First-principles data

With r²SCAN, we obtain for Ba8PdAg2 (C2/m) a cohesive energy of 2.57 eV/atom and a density of 4.21 g/cm³.
With r²SCAN, we obtain for CrRu3Ir12 (P4/mmm) a cohesive energy of 6.83 eV/atom, a density of 19.77 g/cm³ and a formation energy with spin-orbit coupling of -0.091 eV/atom.
Calculations on Ba2Mg3Zn2 (C2/m) with r²SCAN yield a cohesive energy of 1.86 eV/atom and a density of 3.82 g/cm³.
Calculations on RbNiU2S4 (Cmcm) with r²SCAN yield a cohesive energy of 5.11 eV/atom, a density of 6.69 g/cm³ and a formation energy with spin-orbit coupling of -1.584 eV/atom.
Calculations on Tl2AgNpBr8 (P2/m) with r2SCAN+rVV10 yield a cohesive energy of 3.07 eV/atom, a density of 5.70 g/cm³ and a formation energy with spin-orbit coupling of -0.973 eV/atom.
Calculations on Ni3Pd12Cu (P4/mmm) with r²SCAN yield a cohesive energy of 4.18 eV/atom and a density of 11.2 g/cm³.
Calculations on Cs2RbO (C2/m) with r2SCAN+rVV10 yield a cohesive energy of 2.20 eV/atom and a density of 3.08 g/cm³.
With r²SCAN, we obtain for Sr5Ca (Cmmm) a cohesive energy of 1.83 eV/atom and a density of 2.44 g/cm³.